Calculated properties

## rhombohedral AsC4HfZr7 [R3m]
HSE06 results
computed E_g: 0.00 eV

## Cu2Al, (10-10) film, about 11 Å thick ({211} on the underlying cubic axes)
r²SCAN results
electron work function: 4.53 eV

## monoclinic Ga3N3Ti2V4 [C2/c]
r²SCAN results
main component V_zz of the EFG tensor at Ti: 0.46 ×10²¹ V/m²
EFG asymmetry parameter η at the Ti site: 0.08
abs(C_Q) for Ti: 2.75 MHz
highest zero-field quadrupole resonance frequency of the Ti nuclei: 0.589 MHz

## cubic Ir(100)/α-Bi2Ti4O11(100) interface
r2SCAN+rVV10 results
remark: this method failed a lab check: work of separation
work of interfacial separation: 0.73 J/m^2

## tetragonal CeSbTe [P4/nmm]
r2SCAN+rVV10 results
Ce 5d electron count per atom (filled states): 2.1
Ce 4f electron count per atom (filled states): 1.2
occupied Ce 4f band centre relative to E_F: -0.33 eV
Sb 5s electron count per atom (filled states): 1.6
occupied Sb 5s band centre relative to E_F: -9.16 eV
Sb 5p electron count per atom (filled states): 3.3

## orthorhombic N2OSi2 [Cmc21], (F_O + O_N) complex
HSE06 results
binding energy E_b for E_F at the VBM (positive = bound): -0.60 eV
binding energy E_b for E_F at midgap (positive = bound): 0.83 eV

## tetragonal Mg3Sc2 [P4/mmm]
r²SCAN results
bulk modulus K: 49 GPa

## P4/mmm Ba2Nb5O9(001) on P-43m Cu3NbSe4(100)
r2SCAN+rVV10 results
shortest nearest-neighbour distance across the interface: 1.88 angstrom